Sr2CePtO6 (P21/c)
functional: r²SCAN shifted to the HSE06 gap
direct absorption onset at α = 1 μm⁻¹: 3.53 eV
calculated onset energy in excess of the band gap Eg: 0.35 eV
direct absorption onset at α = 10 μm⁻¹: 3.62 eV
direct absorption coefficient at 589 nm: 0.00 per μm
ideal solar cell efficiency η (thickness L = 0.5 μm, direct absorption): 1.4 %

Ta6Mn5Co (Immm)
functional: DFT (r2SCAN)
site-projected magnetic moment of Co: 1.58 μB

K3SbO3 (P213)
functional: DFT (r2SCAN)
shear modulus of elasticity: 10.5 GPa
elastic modulus: 27.3 GPa
Poisson ratio: 0.30
calculated density: 3.26 g cm⁻³
bulk modulus B: 23.2 GPa
elastic anisotropy (universal index): 0.26

RbIF6 (R-3m)
functional: DFT-LDA
remark: doubtful: it includes the strain energy of another functional's geometry
E_f: -2.2 eV atom⁻¹

double perovskite LiLa2NbO6, +4.5% shear strain between [001] and [010]
functional: DFT (r2SCAN)
calculated smallest direct gap: 3.983 eV

KNpH2Br8 (P-1)
functional: r²SCAN+rVV10
Vzz(K): -1.15 ×10²¹ V/m²
asymmetry parameter of the electric field gradient at K: 0.56
absolute value of the nuclear quadrupole coupling constant of potassium: 1.68 MHz
frequency of the uppermost K NQR line: 0.883 MHz
Vzz(H): 1.66 ×10²¹ V/m²
asymmetry parameter of the electric field gradient at H: 0.01

BaScO3 (Pm-3m)
functional: hybrid DFT (HSE06)
maximum magnitude of the atomic-sphere moment μ(O): 0.35 μB

ScMgIr4Ga2 (P4/mmm)
functional: DFT (r2SCAN)
remark: metallic, and in good metals electrons carry most of the heat
Pugh's ratio B/G: 1.98
longitudinal sound velocity vL: 5.02 km/s
shear-wave speed cs: 2.76 km/s
average acoustic velocity: 3.07 km/s
θ_Debye: 375 K
minimum lattice thermal conductivity: 0.99 W/(m K)

Ba13Sn8Si6As22 (I-42m), C-on-As substitution, site 8g at 0.19 0 0.5
functional: r²SCAN+rVV10 with HSE06 band edges
remark: further charges may be stable
number of unpaired electrons in the 0 charge state: 1
number of unpaired electrons in the -1 charge state: 0.00

La2PtCu3Al4 (P-4m2)
functional: DFT (r2SCAN)
La-5d N(EF) per eV per La atom: 1.27
La-4f N(EF) per eV per La atom: 0.081
Pt-5d N(EF) per eV per Pt atom: 0.34
Cu-3d N(EF) per eV per Cu atom: 0.14
Al-3p N(EF) per eV per Al atom: 0.61

ZnAl2S4 (Fd-3m), Eu on Zn's site, in the growth that favours it most
functional: r²SCAN with HSE06 band edges
energy of defect formation with the Fermi level at the gap centre: 2.43 eV

PtGa2I4Br4 (C2/m)
functional: r²SCAN+rVV10
calculated lowest direct bandgap: 1.90 eV
calculated Eg (with SOC): 1.76 eV

L12 ScGa3 (Pm-3m)
functional: DFT (r2SCAN)
shear modulus of elasticity: 42 GPa
elastic modulus: 108 GPa

SrY2ZnO5 (P21/m)
functional: r²SCAN+rVV10
E_f: -3.2 eV atom⁻¹

Cu2HfGa (Fm-3m)
functional: DFT (r2SCAN)
small-sphere absorption in water over the 400–700 nm range: 13 μm²/μm³
small-sphere absorption in water over the 700–1350 nm range: 8.2 μm²/μm³

La2SnSe (I41/amd), (101) surface
functional: r²SCAN+rVV10
E_surf: 0.9 J m-2

MgMn10N8 (C2/m)
functional: DFT (r2SCAN)
E_f: -0.6 eV atom⁻¹

VPtGe (P21/m)
functional: DFT (r2SCAN)
atomic volume: 15 A^3/atom

ScPo2 (P-3m1), (0001)-oriented surface
functional: vdW-DF-cx
WF: 5.2 eV

Ti2MnRh2CuAl2 (P-4m2)
functional: DFT (r2SCAN)
bulk modulus K: 193 GPa

a-Ga2O3–In2O3–SnO2–ZnO (20.4 mol% Ga2O3, 20.4 mol% In2O3, 40.8 mol% SnO2, 18.3 mol% ZnO)
functional: r²SCAN+rVV10
remark: a learned potential made the glass
harmonic lattice specific heat CV at 100 K: 0.176 J/(g K)
harmonic lattice specific heat CV at 150 K: 0.259 J/(g K)
harmonic lattice specific heat CV at 200 K: 0.323 J/(g K)
harmonic lattice specific heat CV at 250 K: 0.371 J/(g K)
harmonic lattice specific heat CV at room temperature: 0.406 J/(g K)
harmonic lattice specific heat CV at 400 K: 0.450 J/(g K)

Ti2Ge3 (Cmce)
functional: DFT (r2SCAN)
C11: 168 GPa
C12: 76.5 GPa
C13: 88.0 GPa
C22: 220 GPa
C23: 51.5 GPa
C33: 233 GPa

AgCu2AsTe4 (I-42m)
functional: r²SCAN+rVV10
worst-axis ρ0λ: 107 ×10⁻¹⁶ Ω m²

huntite-type YGa3(BO3)4 (R32)
functional: r²SCANh
ε∞: 3.22
lowest optical phonon frequency at Γ: 48 cm⁻¹
top of the phonon spectrum at Γ with the LO–TO correction applied: 1462 cm⁻¹